Simulation summary

Cu<sub>3</sub>Au<sub>4</sub> (I4/mmm); RPBE (remark: on (001)); RPBE electric double-layer capacitance 14.5 μF/cm²; DFT-RPBE potential of zero charge (pzc) 0.08 V